Computed values

Task: estimate the hybrid DFT (HSE06) result for neutral interstitial S in ordered Hg0.5Zn0.5S (space group No. 6) (24-atom cell).
Answer: computed widest gap near the Fermi level 1.411 eV and computed gap between filled and empty levels 1.411 eV

Task: estimate the DFT (r2SCAN) result for the GeOsRu3Si3 (201) surface (space group No. 4).
Answer: surface energy 2.2 J/m2

Q: What does DFT (r2SCAN) give for neutral interstitial Tl in F6GaNiTl (space group No. 149) (27-atom cell)?
A: The net spin moment of the cell is 5 μB and the largest spin moment on one atom is 1.650 μB.

Task: estimate the DFT (r2SCAN) result for the (001) surface of Ba5Bi2O9(O2) (space group C2) (ending in half a plane of O over Ba, O and O, from the bulk band edges).
Answer: surface ionization energy 3.2 eV

Q: What does hybrid DFT (HSE06) give for HoPSeS3 (space group P-1) (remark: 4f levels left out)?
A: The computed band gap is 2.4 eV.

Q: What does DFT (r2SCAN) give for As3Cs6In (space group No. 11)?
A: The net magnetic moment is 0.0 μB/atom.

Task: estimate the CCSD(T) embedded in RPA+ result for As migration by the interstitial mechanism in Ge (diamond-cubic, charge +1) (remark: The program warned of gap_may_close).
Answer: migration barrier (in all three dimensions) 0.18 eV

Q: What does r²SCAN+D4 give for Sb4SeTe2 (space group No. 166)?
A: The shear modulus is 19 GPa and the Young's modulus is 47 GPa.

Task: estimate the r²SCAN+rVV10 with HSE06 band edges result for interstitial Cl in BaCl6Pt (space group No. 15).
Answer: zero phonon line (hole capture at charge -1) 2.14 eV, relaxation energy (hole capture at charge -1) 0.85 eV, mean phonon energy (hole capture at charge -1) 15 meV, lower bound on the Huang Rhys factor (hole capture at charge -1) 57.0, classical barrier to nonradiative capture (hole capture at charge -1) 0.50 eV and emission peak if radiative (hole capture at charge -1) 1.30 eV

Q: What does r²SCAN+rVV10 give for LiTmMgS3 (space group Imm2) (remark: 4f moments left out)?
A: The net magnetic moment is 0.0 μB/atom.

Task: estimate the hybrid DFT (HSE06) result for Sn on Si's site next to Te on Si's site in diamond cubic Si (space group Fd-3m).
Answer: net spin moment (charge +2) 0 μB, net spin moment (charge +1) 1 μB and net spin moment (charge 0) 0 μB

Q: What does r²SCAN+U+rVV10 give for Cr3O8 (space group No. 12)?
A: The electrons per atom (filled shells, Cr 3d) is 3.9, the band centre from the valence band top (filled shells, Cr 3d) is -3.84 eV, the electrons per atom (filled shells, O 2p) is 4.6 and the band centre from the valence band top (filled shells, O 2p) is -2.75 eV.

Q: What does r²SCAN+rVV10 give for CsF2ITl2 (space group No. 11)?
A: The hole mass (at 6° from the normal to the ab plane) is 0.76 m_e, the hole mass (at 6° from a) is 3.0 m_e and the hole mass (along b) is 4.2 m_e.

Q: What does DFT (r2SCAN) give for Ir-193 Mossbauer data on IrTi2Zn2 (space group No. 65)?
A: The isomer shift against Ir metal (Ir) is 0.94 mm/s.

Task: estimate the DFT (r2SCAN) result for IrSr2 (space group No. 12).
Answer: electrons per atom (filled shells, Ir 5d) 8.7 and band centre from the Fermi level (filled shells, Ir 5d) -1.71 eV

Q: What does r²SCAN with HSE06 band edges give for a H interstitial defect in β-GaNaO2 (in the growth that favours it most)?
A: The formation energy with Fermi level at valence band top (charge +1) is -1.76 eV and the formation energy with Fermi level at valence band top (charge -1) is 6.44 eV.

Task: estimate the r²SCAN+rVV10 with HSE06 band edges result for the cubic strontium titanate (100)/cubic strontium telluride (100) heterointerface.
Answer: valence offset (film less substrate) -2.36 eV and conduction offset (film less substrate) -1.22 eV

Task: estimate the r²SCAN+D3(BJ) result for Pt5S3Se5Te2 (space group No. 156) (-3% biaxial strain in the (0001) plane).
Answer: volume 21 Å³/atom

Q: What does DFT (r2SCAN) give for NaBiCu2F8 (space group I422) (at 300 K)?
A: The cubic forces at classical thermal displacements percent of harmonic is 22, the four phonon percent of heat carrying phonons scattering is 19 and the tunnelling percent of conductivity is 30.

Q: What does optB88-vdW give for TaNb3 (space group P2/m)?
A: The lowest optical phonon at the zone centre (negative if imaginary) is 96.09 cm⁻¹.

Task: estimate the r²SCAN+U result for Mn3O16Sb2Ti3 (space group No. 1).
Answer: net magnetic moment 0.5 μB/atom

Q: What does DFT (r2SCAN) give for Tl2Au4S3 (space group Pmmn)?
A: The bulk over shear modulus is 2.84, the longitudinal sound speed is 2.04 km/s, the transverse sound speed is 1.00 km/s, the mean sound speed is 1.12 km/s, the Debye temperature is 115 K and the minimum lattice thermal conductivity is 0.27 W/(m K).

Q: What does DFT (r2SCAN) give for Au2BaZn2 (space group No. 129)?
A: The interband ε2 (3 eV) is 6.5 and the interband ε2 (5 eV) is 5.7.

Q: What does DFT (r2SCAN) give for Nb6GaGe (space group Pm-3)?
A: The wavelength (dip in reflectance) is 480 nm and the reflectance (dip in reflectance) is 52 %.